{"compound": "ordered Mg0.5Cd0.5Se", "space_group": "P3m1", "method": "r2SCAN+rVV10", "spontaneous polarisation [μC/cm²]": 49.9, "switching barrier upper bound [meV/atom]": 78.1, "polar well depth upper bound [meV/atom]": 78.1, "ideal switching field upper bound [MV/cm]": 25.1, "non-polar reference's energy above the crystal [meV/atom]": 78.1}
{"compound": "Mg2FeTaO6", "space_group": "R3", "method": "r2SCAN+U", "spontaneous polarisation [μC/cm²]": 88.5, "switching barrier upper bound [meV/atom]": 79.9, "polar well depth upper bound [meV/atom]": 47.9, "ideal switching field upper bound [MV/cm]": 47.3, "non-polar reference's energy above the crystal [meV/atom]": 47.9}
{"compound": "ordered LiTa0.25Nb0.75O3", "space_group": "R3", "method": "r2SCAN meta-GGA", "spontaneous polarisation [μC/cm²]": 77.9, "switching barrier upper bound [meV/atom]": 25.1, "polar well depth upper bound [meV/atom]": 25.1, "ideal switching field upper bound [MV/cm]": 10.4, "non-polar reference's energy above the crystal [meV/atom]": 25.1}
{"compound": "YP3O9", "space_group": "Cc", "method": "r2SCAN meta-GGA", "spontaneous polarisation [μC/cm²]": 1.6, "switching barrier upper bound [meV/atom]": 5.8, "polar well depth upper bound [meV/atom]": 5.8, "ideal switching field upper bound [MV/cm]": 68.9, "non-polar reference's energy above the crystal [meV/atom]": 5.8}